[r²SCAN] PtMo3V4 (P4/mmm): hyperbolic bandwidth = 0.00 eV, ⟨ε_2^inter⟩ (800–2500 nm) = 80
[r²SCAN] Al5Pd2Mg (Immm): hyperbolic bandwidth = 0.00 eV, ⟨ε_2^inter⟩ (800–2500 nm) = 43
[r2SCAN+rVV10] Ca4La2Sb3O2 (I4/mmm): hyperbolic bandwidth = 0.50 eV, ⟨ε_2^inter⟩ (800–2500 nm) = 1.0
[r²SCAN] Au3AgPd4 (P2/m): hyperbolic bandwidth = 0.00 eV, ⟨ε_2^inter⟩ (800–2500 nm) = 39
[r²SCAN] CuYLaSi3 (Fmmm): hyperbolic bandwidth = 0.00 eV, ⟨ε_2^inter⟩ (800–2500 nm) = 19
[r²SCAN] LaSi2 (P6/mmm): hyperbolic bandwidth = 0.00 eV, ⟨ε_2^inter⟩ (800–2500 nm) = 37
[r²SCAN] CuPtIrMg3Y3 (P-6): hyperbolic bandwidth = 0.00 eV, ⟨ε_2^inter⟩ (800–2500 nm) = 42
[r2SCAN+rVV10] Sn2AgSbTe4 (P2/m): hyperbolic bandwidth = 0.00 eV, ⟨ε_2^inter⟩ (800–2500 nm) = 67
[r²SCAN] ordered SrMg0.5Zn2.5 (Cmcm): hyperbolic bandwidth = 0.00 eV, ⟨ε_2^inter⟩ (800–2500 nm) = 50
[r²SCAN] Ga6Ni4Y (P-6m2): hyperbolic bandwidth = 0.00 eV, ⟨ε_2^inter⟩ (800–2500 nm) = 43
[r²SCAN] SnAu5Si (P4/mmm): hyperbolic bandwidth = 0.00 eV, ⟨ε_2^inter⟩ (800–2500 nm) = 38
[r²SCAN] Y2MgZn6 (P-3m1): hyperbolic bandwidth = 0.00 eV, ⟨ε_2^inter⟩ (800–2500 nm) = 48
[r²SCAN] AlMgSr2 (P4/mmm): hyperbolic bandwidth = 0.00 eV, ⟨ε_2^inter⟩ (800–2500 nm) = 31
[r²SCAN] Os3LuB2 (P6/mmm): hyperbolic bandwidth = 0.00 eV, ⟨ε_2^inter⟩ (800–2500 nm) = 43
[r²SCAN] In16Ni3Y4 (P4/mmm): hyperbolic bandwidth = 0.00 eV, ⟨ε_2^inter⟩ (800–2500 nm) = 49
[r²SCAN] GaPt4Y (Cmcm): hyperbolic bandwidth = 0.00 eV, ⟨ε_2^inter⟩ (800–2500 nm) = 46
[r²SCAN] GaPtY2 (P21/m): hyperbolic bandwidth = 0.00 eV, ⟨ε_2^inter⟩ (800–2500 nm) = 38
[r²SCAN] CuPt3Ca3 (Cmcm): hyperbolic bandwidth = 0.00 eV, ⟨ε_2^inter⟩ (800–2500 nm) = 24
[r²SCAN] Ni7NbAs2 (I4/mmm): hyperbolic bandwidth = 0.00 eV, ⟨ε_2^inter⟩ (800–2500 nm) = 53
[r²SCAN] YAu8 (I4/mmm): hyperbolic bandwidth = 0.00 eV, ⟨ε_2^inter⟩ (800–2500 nm) = 51
[r²SCAN] Mg5Ga2Sn2 (Cmce): hyperbolic bandwidth = 0.00 eV, ⟨ε_2^inter⟩ (800–2500 nm) = 61
[r²SCAN] In5Ga5Bi (P-6m2): hyperbolic bandwidth = 0.00 eV, ⟨ε_2^inter⟩ (800–2500 nm) = 85
[r²SCAN] Al5IrCr (P4/mmm): hyperbolic bandwidth = 0.00 eV, ⟨ε_2^inter⟩ (800–2500 nm) = 28
[r²SCAN] AlNi6Zr2 (P-3m1): hyperbolic bandwidth = 0.00 eV, ⟨ε_2^inter⟩ (800–2500 nm) = 45